Calculated properties

crystal; space group; theory; result
Sr3Zn4Ga2; #12; r2SCAN; "mean Bader charge (Sr) 1.36 e; mean Bader charge (Zn) -0.57 e; mean Bader charge (Ga) -0.91 e"
LaCuAl3; #107; r2SCAN; "mean Bader charge (La) 1.36 e; mean Bader charge (Cu) -2.20 e; mean Bader charge (Al) 0.28 e"
Tl5NpO6; #12; r2SCAN; "mean Bader charge (Tl) 0.72 e; mean Bader charge (Np) 2.85 e; mean Bader charge (O) -1.07 e"
Sr2Ru2Ge2C; #12; r2SCAN; "mean Bader charge (Sr) 1.40 e; mean Bader charge (Ru) -0.37 e; mean Bader charge (Ge) -0.55 e; mean Bader charge (C) -0.97 e"